Computed values

According to DFT-r2SCAN, tetragonal Mg5In2Ga in I4/mmm, tetragonal has a plasma energy of 7.41 eV, an rms band velocity at the Fermi level of 11.3 ×10⁵ m/s, a λ × ρ_0 of 10.6 ×10⁻¹⁶ Ω m², a smallest intraband plasma frequency of 6.75 eV, a ħω_p (max) of 7.72 eV and a product of resistivity and electron mean free path along the most favourable axis of 9.92 ×10⁻¹⁶ Ω m².